{"formula": "NbTaN2", "sg": "P-6m2", "xc": "PET-OMat-S (machine-learned potential)", "volume of the unit cell (8 atoms) [Å³]": 88.11}
{"formula": "AuRbTe2", "sg": "P4/mbm", "xc": "r2SCAN+rVV10", "volume of the unit cell (Z = 2) [Å³]": 277.9, "volume per atom [Å³]": 34.74}
{"formula": "TaAlSr2O6", "sg": "P4/mmm", "xc": "DFT (PBEsol)", "volume of the unit cell (10 atoms) [Å³]": 120.4}
{"formula": "BaPtAs", "sg": "P-6m2", "xc": "DFT (r2SCAN)", "volume of the unit cell [Å³]": 78.18, "number of formula units Z": 1}
{"formula": "Zr2SrN3", "sg": "Pnma", "xc": "DFT (r2SCAN)", "volume of the unit cell (24 atoms) [Å³]": 331.2}
{"formula": "Th3CaC6", "sg": "R3c", "xc": "DFT (r2SCAN)", "volume of the unit cell (hexagonal axes, 60 atoms) [Å³]": 960.0}
{"formula": "CuLi5O3", "sg": "C2/m", "xc": "DFT (r2SCAN)", "volume of the unit cell [Å³]": 316.4, "number of atoms in the cell": 36}
{"formula": "InTa4C2P", "sg": "P-6m2", "xc": "HSEsol", "volume of the unit cell (8 atoms) [Å³]": 113.5}
{"formula": "LiIrGa2", "sg": "Fm-3m", "xc": "PET-OMat-S (machine-learned potential)", "volume of the unit cell (16 atoms) [Å³]": 227.3, "volume per atom [Å³]": 14.21}
{"formula": "EuTiO3", "sg": "Pm-3m", "xc": "SevenNet-l3i5 (machine-learned potential)", "volume of the unit cell [Å³]": 60.99, "number of formula units Z": 1}
{"formula": "Fe4NaS4", "sg": "P1", "xc": "r2SCAN+rVV10", "volume of the unit cell (9 atoms) [Å³]": 175.9, "volume per atom [Å³]": 19.54}
{"formula": "Al4Ag2PtIr", "sg": "P4mm", "xc": "DFT (PBEsol)", "volume of the unit cell [Å³]": 119.7, "number of formula units Z": 1}
{"formula": "AgZnBa2N", "sg": "P4/mmm", "xc": "optB88-vdW", "volume of the unit cell [Å³]": 130.4, "number of formula units Z": 1}
{"formula": "Ni5V", "sg": "C2/m", "xc": "GAM", "volume of the unit cell [Å³]": 133.6, "number of atoms in the cell": 12}
{"formula": "ZnCuAgAu", "sg": "F-43m", "xc": "MS2", "volume of the unit cell (16 atoms) [Å³]": 233.8}
{"formula": "MgSiTa2O8", "sg": "P2", "xc": "DFT (PBEsol)", "volume of the unit cell (12 atoms) [Å³]": 121.6}